SrNbF6 [R-3m] by r²SCAN (remark: the magnetic order is undecided) -> total spin moment per formula unit 1.00 μB
NiTa2O6 [P42/mnm] by HSE06 (remark: other calculations of this phase find no net moment) -> net magnetic moment 2.00 μB per formula unit
Sr3NiN2O [P4/mmm] by vdW-DF-cx -> total magnetic moment 0.00 μB per formula unit
CuGaSeS [I212121] by r2SCANh -> net magnetic moment 0.00 μB per formula unit
orthorhombic NbCu$_{2}$TlS$_{4}$ [Pbcm] by r2SCAN+rVV10 -> magnetic moment 0.00 μB per formula unit
TlCrSe2 [P-3m1] by r²SCAN (remark: the magnetic order is undecided) -> magnetic moment per formula unit 0.00 μB
orthorhombic Bi$_{2}$Sr$_{2}$O$_{5}$ [Pnma] by r²SCAN -> total spin moment 0.00 μB/formula unit
V5Ru [Cmmm] by r²SCAN (remark: the magnetic order is undecided) -> net magnetic moment per f.u. 0.30 μB
CrMoB4 [Immm] by RPBE (remark: another spin order may be lower) -> total magnetic moment 1.55 μB per formula unit
BeCN2 [I-4m2] by r2SCAN+rVV10 -> net magnetic moment 0.00 μB/formula unit
monoclinic wolframite-type CuWO4 [P2/c] by HSE06 (remark: not the ground state) -> total spin moment 1.00 μB per formula unit
trigonal MgYCI [P$\bar{3}$m1] by HSE06+D3 -> net magnetic moment 0.00 μB/formula unit